formula, case, method, length of lattice vector c [Å], mass density [g/cm³], average nearest-neighbor distance [Å], minimum first-shell distance around W [Å], maximum distance from W to its first-shell neighbors [Å], mean lateral strain ε_lat [%], experiment
D1a WNi4, -2.4% uniaxial strain along [110], r²SCAN, 3.563, 12.33, 2.491, 2.501, 2.538, 0.883, "unstrained WNi4 (β, D1a MoNi4-type, I4/m): a = 5.73, c = 3.533 Å"